Computed values

When BiFeO<sub>3</sub> in R-3c is calculated with PBEsol+SOC, the calculated band-gap energy is 0.00 eV. When La<sub>6</sub>AuIn<sub>3</sub> in Pnnm is calculated with r2SCAN meta-GGA, the heat of formation is -0.53 eV atom⁻¹. We ran r2SCAN meta-GGA on AcPdSi3 in I4mm and found that its unscreened free-carrier plasma energy ħω_p is 5.00 eV, its lowest of the three principal unscreened plasma energies is 2.72 eV, its position of the lowest plasmon resonance is 15.14 eV, its solar absorptance at zero transmittance is 43 %, its daylight transmittance of a 10 nm film is 19 % and its hyperbolic window width is 0.00 eV. When Ca<sub>2</sub>PaPuO<sub>8</sub> in Cmmm is calculated with r2SCAN meta-GGA, the mean atomic volume is 14.8 Å3/atom.